Calculated properties

Q: What does r2SCAN+D3(BJ) give for HfW2O8 in P-3m1 (-0.8% biaxial strain in the (0001) plane)?
A: The average volume per atom is 16.0 Å³ per atom.

Q: What does r2SCAN+rVV10 give for monoclinic RbGeBr$_{2}$F in P2$_{1}$/m, monoclinic?
A: The n(Rb 4p) per atom summed over filled states is 6.0, the band center ε_4p − E$_{VBM}$ of occupied Rb states is -9.45 eV, the n(Ge 4s) per atom summed over filled states is 1.7, the band center ε_4s − E$_{VBM}$ of occupied Ge states is -5.09 eV, the n(Ge 4p) per atom summed over filled states is 1.3 and the band center ε_4p − E$_{VBM}$ of occupied Ge states is -2.68 eV.

Q: What does DFT-r2SCAN give for tetragonal V$_{5}$W$_{2}$Cr in I4/mmm, tetragonal?
A: The Drude plasma frequency is 6.11 eV, the root-mean-square Fermi velocity is 4.31 ×10⁵ m/s, the figure of merit ρ$_{0λ}$ is 6.15 ×10⁻¹⁶ Ω m², the minimum plasma frequency is 6.08 eV, the highest plasma frequency ω$_{p}$ in any direction is 6.13 eV and the ρ$_{0λ}$ along the best axis is 6.14 ×10⁻¹⁶ Ω m².

Task: estimate the r2SCAN+U result for monoclinic WP$_{2}$O$_{7}$ in P2$_{1}$, monoclinic.
Answer: opposite-spin valence band edge below the VBM 2.11 eV and conduction band edge splitting ΔE$_{c}$ between spin channels 0.99 eV

Q: What does r2SCAN with spin–orbit coupling give for monoclinic Fr$_{2}$Rb$_{3}$AtO$_{6}$ in C2/m, monoclinic?
A: The spin-splitting energy ΔE (VB) is 0.00 meV, the valence-band spin-splitting coefficient α is 0.00 eV Å, the spin splitting of the conduction band is 0.00 meV and the SOC-induced spin-splitting parameter α (conduction band) is 0.00 eV Å.

Task: estimate the DFT-PBEsol result for In4AsSb3 in Pmm2 (-2% biaxial strain in the (001) plane).
Answer: calculated energy gap 0.00 eV

Q: What does DFT-HSE06 give for tetragonal Cu$_{2}$MnSiSe$_{4}$ in I$\bar{4}$2m, tetragonal?
A: The theoretical density is 4.935 g/cm3, the ⟨d$_{NN}$⟩ is 2.365 Å, the cell length a is 5.679 Å, the lattice parameter c is 10.97 Å and the mean bond length between the Mn site and its 4 nearest neighbours is 2.582 Å.

Task: estimate the r2SCAN+rVV10 with HSE06 band edges result for a Se vacancy defect (Vac$_\text{Se}$) in hexagonal WMoTe$_{2}$Se$_{2}$ in P$\bar{6}$m2, hexagonal (optimal growth conditions for forming the defect) (remark: further charges may be stable).
Answer: E$_{form}$ at the VBM (q = 0) 2.85 eV, E$_{form}$ at the VBM (q = -1) 3.70 eV and E$_{form}$ at the VBM (q = -2) 5.35 eV

Q: What does r2SCAN+rVV10 with HSE06 band edges give for a La atom occupying a Sr lattice site (La$_\text{Sr}$) in orthorhombic SrY$_{2}$S$_{4}$ in Cmcm, orthorhombic (optimal growth conditions for forming the defect) (remark: Its formation energy is below zero at every Fermi level, so either the crystal takes up this defect in bulk, or a competing phase that would limit it isn't listed)?
A: The defect formation energy at mid-gap is -1.35 eV.

Task: estimate the r2SCAN+rVV10 result for orthorhombic TlEu$_{2}$Se$_{3}$ in Immm, orthorhombic.
Answer: magnetic moment 2.21 μB per atom

When W (phase not stated) is measured, the activation energy of diffusion is 322 kJ/mol (for Si, 1773 to 2273 K, evaporation from silicided ribbons).
Task: estimate the DFT-r2SCAN result for Si migration by the vacancy mechanism in W in Im-3m (bcc, on W's site, paired with a vacancy of W).
Answer: migration barrier in all three dimensions 2.05 eV, highest saddle-point energy for solute jumps 0.37 eV, Arrhenius activation energy for diffusion 5.32 eV, formation energy of a vacancy 3.67 eV and binding energy of the solute-vacancy pair (positive when bound) 0.40 eV

Task: estimate the DFT-r2SCAN result for tetragonal ScIr$_{2}$Ga$_{2}$ in P4/mbm, tetragonal.
Answer: elastic constant C$_{11}$ 231 GPa, elastic constant C$_{12}$ 221 GPa, elastic constant C$_{13}$ 105 GPa, elastic constant C$_{33}$ 395 GPa, elastic constant C$_{44}$ 72.5 GPa and elastic constant C$_{66}$ 39.9 GPa